First-principles data

formula & space group & theory & magnetic moment per formula unit [μB] \\
\hline
CuTa$_{3}$O$_{8}$ & C2/m, monoclinic & r²SCAN+rVV10 & 0.00 \\